DFT results

compound, symmetry, functional, elastic stiffness C46 [GPa]
Ca2CrTaO6, #11, r²SCAN+U, -0.6